First-principles data

Task: estimate the DFT (r2SCAN) result for AgAuSe (C2/m).
Answer: states at Fermi level with spin-orbit coupling 0.07 per eV per atom